Computed values

AlTbSr2Se5 (Cmc21), terbium antisite on the strontium site (Tb_Sr), Wyck. 4a, frac. coords. 0 0.12 0.36
functional: HSE06
remark: further charges may be stable; 4f levels left out
transition level above valence band (+1/0): 2.42 eV
transition level below conduction band (+1/0): 0.04 eV